When YMg(100)/TiN(100), coincidence cell 2 is calculated with r2SCAN+rVV10, the W_sep is 1.81 J m-2, the shortest distance across the interface is 2.36 Å and the junction contact potential is 0.216 eV.
When Rh(001) deposited on Li2O(110) is calculated with r2SCAN+rVV10 (remark: this method failed a lab check: a work of adhesion's change between two substrates), the W_sep is 1.66 J m-2, the effective work of adhesion min(W_sep, 2γ_metal) is 1.66 J m-2 and the angle of contact is 117 deg.
We ran r2SCAN+rVV10 on P3121 Se(10-10) on I-4 BPO4(100) and found that its W_sep is 0.16 J m-2, its shortest distance across the interface is 2.90 Å and its interface dipole is -0.03 eV.
We ran r2SCAN+rVV10 on Pnma SrCaSn(101) on Cmce Ta3I7(110) and found that its W_sep is 0.75 J m-2, its shortest distance across the interface is 2.77 Å and its interface dipole is -1.51 eV.
When FeNi3(110)/cubic GeTe(110) is calculated with r2SCAN+rVV10 (remark: this method failed a lab check: work of separation), the W_sep is 2.84 J m-2.
We ran r2SCAN+rVV10 on GdAlO3(100)/Si(110), coincidence cell 2 and found that its W_sep is 2.23 J m-2, its shortest distance across the interface is 1.76 Å and its interface dipole is -2.27 eV.
We ran r2SCAN+rVV10 on Bi2Te3(0001)/BaAl2O4(0001) and found that its W_sep is 0.353 J m-2, its shortest distance across the interface is 3.04 Å and its interface dipole is -0.322 eV.
We ran r2SCAN+rVV10 on MgTe2O5(001)/InAs(110) and found that its W_sep is 0.31 J m-2, its shortest distance across the interface is 2.28 Å and its interface dipole is -0.68 eV.
When VFeSb(110)/tetragonal ZrO2(100), coincidence cell 2 is calculated with r2SCAN+rVV10, the W_sep is 1.60 J m-2, the shortest distance across the interface is 1.78 Å and the interface dipole is 1.13 eV.
We ran r2SCAN+rVV10 on I4/mmm TiGa3(001) on Fm-3m VH2(111) and found that its W_sep is 2.62 J m-2, its shortest distance across the interface is 1.88 Å and its junction contact potential is -0.15 eV.
When Ge(111)/AgAuF4(112) is calculated with r2SCAN+rVV10, the W_sep is 2.18 J m-2, the shortest distance across the interface is 1.78 Å and the interface dipole is -1.85 eV.
When TiO2(112) [I41/amd]/SrMoO4(001) is calculated with r2SCAN+rVV10, the W_sep is 1.31 J m-2, the shortest distance across the interface is 2.19 Å and the interface dipole is 1.43 eV.
We ran r2SCAN+rVV10 on Os(0001) deposited on ZnO(10−10) (remark: this method failed a lab check: a work of adhesion's change between two substrates) and found that its W_sep is 1.85 J m-2, its effective work of adhesion min(W_sep, 2γ_metal) is 1.85 J m-2 and its angle of contact is 120 deg.
We ran r2SCAN+rVV10 on AlAs(111)B/Zn3Mo2O9(001), coincidence cell 2 and found that its W_sep is 1.30 J m-2, its shortest distance across the interface is 1.72 Å and its interface dipole is -0.00906 eV.
We ran r2SCAN+rVV10 on TiN(001) on LaPO4(001) (monazite structure) (remark: this method failed a lab check: a work of adhesion's change between two substrates) and found that its W_sep is 0.90 J m-2, its effective work of adhesion min(W_sep, 2γ_metal) is 0.90 J m-2 and its angle of contact is 120 deg.
When Ti6O(0001)/cubic CdSe(111)A is calculated with r2SCAN+rVV10 (remark: this method failed a lab check: work of separation), the W_sep is 2.45 J m-2.